First-principles data

* KMg3AlGe3O10(OH)F (P1): r2SCAN cell volume 264.4 Å³, number of atoms in the cell 21, volume per atom 12.59 Å³
* Ti$_2$DyO$_5$ (Pbam): r2SCAN cell volume V (32 atoms) 369.0 Å³
* TaYbF$_7$ (P2$_1$/m): r2SCAN unit-cell volume 217.1 Å³, number of formula units Z 2
* Hg2CdTe3 (P-3m1): PBEsol+D3(BJ) unit cell volume 155.9 Å³, number of atoms in the cell 6
* Sn$_8$AgAu (C222): PBE cell volume V 538.5 Å³, number of atoms in the cell 20
* PbCd2S3 (P-3m1): r2SCAN unit cell volume (6 atoms) 133.4 Å³, volume per atom 22.23 Å³
* Bi$_2$GaZr$_3$Ta$_2$Hf (Amm2): PBEsol cell volume (Z = 2) 376.5 Å³
* diamond-cubic Ge (Fd-3m): r2SCAN unit cell volume (8 atoms) 183.2 Å³
* YLa$_3$O$_6$ (Cm): MACE-MPA-0 (machine-learned potential) unit cell volume 318.4 Å³, number of formula units Z 2
* NaFeF6 (P42nm): r2SCAN+U unit-cell volume 230.6 Å³, number of formula units Z 2, volume per atom 14.41 Å³
* NaCl-type cadmium(II) selenide: HSE06 cell volume V 183.9 Å³, number of formula units Z 4
* Ga$_2$SrBaSi$_2$ (Pmm2): r2SCAN conventional cell volume 152.3 Å³, number of formula units Z 1
* WTi$_{15}$Pb$_{16}$O$_{48}$ (Fm$\bar{3}$m): r2SCANh cell volume (Z = 4) 3885 Å³
* niobium(V) fluoride (I4/m): PBE+D3(BJ) unit cell volume (Z = 2) 175.4 Å³
* LaRhO3 (Pnma): r2SCAN cell volume V 250.8 Å³, number of formula units Z 4
* WTiCs$_2$N$_4$ (I$\bar{4}$): r2SCAN+SOC conventional cell volume 323.6 Å³, number of atoms in the cell 16
* VIn$_4$Cl$_6$ (P4/mnc): r2SCAN+U+rVV10 unit-cell volume (Z = 2) 591.1 Å³
* Ga$_3$Nd$_3$Ge$_2$O$_{10}$S$_3$ (P$\bar{6}$2c): r2SCAN cell volume (Z = 2) 644.7 Å³, volume per atom 15.35 Å³
* In$_2$Cs$_2$As$_2$O (C2/m): PBEsol unit cell volume (14 atoms) 406.8 Å³
* HfPd$_2$O$_6$ (Pmn2$_1$): r2SCAN unit cell volume 419.0 Å³, number of atoms in the cell 36, volume per atom 11.64 Å³
* orthorhombic SiSe2 (Ibam): PET-MAD-S 1.6+D3(BJ) (machine-learned potential) unit cell volume (Z = 4) 336.9 Å³, volume per atom 28.08 Å³
* CdZnAg$_8$Mg$_2$Li$_4$ (P2/m): PBE unit cell volume 274.9 Å³, number of formula units Z 1
* B2 CoAl (Pm-3m): PW91 unit-cell volume (Z = 1) 23.17 Å³
* titanium(IV) oxide (I4$_1$/amd): AM05 unit cell volume 290.8 Å³, number of atoms in the cell 12, volume per atom 24.24 Å³
* Ti$_7$N$_8$ (P4/mmm): r2SCAN unit cell volume (Z = 1) 150.2 Å³
* AgKLi$_2$F$_4$ (I$\bar{4}$): PET-MAD-S 1.6 (machine-learned potential) volume of the conventional unit cell 210.8 Å³, number of atoms in the cell 16, volume per atom 13.18 Å³
* SnLi$_2$Na$_2$O$_4$ (Cmcm): r2SCAN unit-cell volume (36 atoms) 451.8 Å³
* Cd$_3$Mg$_2$Li$_5$P$_5$ (I$\bar{4}$m2): r2SCAN unit cell volume 553.5 Å³, number of formula units Z 2
* boron monophosphide (P6$_3$/mmc): LDA cell volume V (Z = 2) 61.64 Å³, volume per atom 15.41 Å³
* Tc$_2$NiCsO$_8$ (P$\bar{1}$): r2SCAN+U cell volume (12 atoms) 212.3 Å³
* C$_5$H$_4$ (Cm): rev-vdW-DF2 unit-cell volume (Z = 10) 759.6 Å³
* Sn$_4$AgAuPd$_4$ (Pm): SevenNet-l3i5 (machine-learned potential) unit cell volume 201.4 Å³, number of atoms in the cell 10, volume per atom 20.14 Å³